Simulation summary

Task: estimate the HSE06 result for KCuMgSnS4 (space group P31).
Answer: calculated band gap 2.4 eV

Task: estimate the mBEEF result for CuCAsS (space group R3m).
Answer: calculated band gap 0.5 eV

Q: What does HSE06+D3(BJ) give for Hf₃S₂Se₂Te₂ (space group P3m1) ((0001) biaxial strain, ε_∥ = -2.25%, ε_⊥ = 0)?
A: The calculated band gap is 0.0 eV.

Q: What does B3PW91 give for In3Ga2AlAs6 (space group Pmm2)?
A: The calculated band gap is 1.2 eV.

Q: What does HSE06 give for Ag4MgPd3O8 (space group C2/m)?
A: The calculated band gap is 0.0 eV.

Task: estimate the r2SCAN result for PtIn₄ (space group I4/mmm).
Answer: calculated band gap 0.0 eV

Q: What does HSE06 give for TaTiMo2 (space group Cmmm) (on the lattice of TaWMo2)?
A: The calculated band gap is 0.0 eV.

Q: What does evGW@r²SCAN give for NaAgF₆ (space group R3̄) (+2% uniaxial strain parallel to [11̄00])?
A: The calculated band gap is 6.8 eV.

Q: What does GW (G0W0@r²SCAN) give for coesite (silica) ((010)-plane biaxial strain: -1.6%)?
A: The calculated band gap is 9.1 eV.
In experiments on unstrained SiO2 (phase not stated), the band gap is 9.0 eV (indirect).

Q: What does HSE06 give for Al₅P₂AsSb₂ (space group R3m) ((0001)-plane biaxial strain: -3%)?
A: The calculated band gap is 0.5 eV.

Q: What does HSE06 give for C₁₄H₁₃O₅P (space group P1̄)?
A: The calculated band gap is 3.7 eV.

Q: What does PBEsol+SOC give for Y₂Rh₆BC (space group Fm3̄m)?
A: The calculated band gap is 0.0 eV.

Task: estimate the QSGW result for rock-salt magnesium selenide (space group Fm3̄m) ((001)-plane biaxial strain: -3%).
Answer: calculated band gap 3.4 eV
When unstrained MgSe (zincblende, F-43m) is measured, the band gap is 4.0 eV.

Q: What does HSE06 give for CoPtPd2Si5 (space group P3m1) (+1.5% uniaxial strain along [0001])?
A: The calculated band gap is 0.0 eV.

Q: What does HSEsol give for TiFeGa (space group I4mm) (constrained to the VFeGa lattice)?
A: The calculated band gap is 0.0 eV.

Q: What does HSE06 give for PbSe₄ (space group P1)?
A: The calculated band gap is 1.2 eV.